monoclinic Sn2Au5 (C2/m) by DFT-r2SCAN => formation energy -0.04 eV per atom
tetragonal Ga2FeMn (I4/mmm) by DFT-r2SCAN => formation energy -0.17 eV per atom
tetragonal SnPbTl8Te6 (I4/m) by r2SCAN+rVV10 => formation energy -0.36 eV per atom
monoclinic NbGaCa2O6 (C2/m) by DFT-r2SCAN => formation energy -2.96 eV per atom
rhombohedral RbBrCl2 (R-3m) by r2SCAN+rVV10 => formation energy -1.28 eV per atom [expt.: RbBrCl2 (phase not stated): formation enthalpy = -1.26 eV/atom (298 K)]
LaPS4 (P21/m) by r2SCAN+rVV10 => formation energy -1.26 eV per atom
NaLi3Be2S4 (Cm) by DFT-PBEsol => formation energy -1.17 eV per atom
rhombohedral SrLaO2HSe (R-3m) by optB86b-vdW => formation energy -2.48 eV per atom
CdHgSnGeAs4 (I-4) by LAK (remark: doubtful: it includes the strain energy of another functional's geometry) => formation energy 0.00 eV per atom
tetragonal Bi3La7N2 (I4/mmm) by r2SCAN+rVV10 => formation energy -1.21 eV per atom
tetragonal CuMgBa6 (I4/mmm) by DFT-PBEsol => formation energy 0.05 eV per atom
MgGe0.75Si0.25As2 (I-42d), random alloy by DFT-r2SCAN => formation energy -0.37 eV per atom